DFT results

Q: What does band alignment (HSE06, as a correction to r2SCAN+rVV10) give for a (001) slab of Ga(NH₂)F₂ (space group No. 62) (against: InP)?
A: The HSE06 conduction band offset relative to InP for the most stable surface is 1.37 eV, the HSE06 hole injection barrier from InP at the lowest-energy surface is 3.79 eV and the HSE06 limiting barrier height for carriers from InP is 1.37 eV.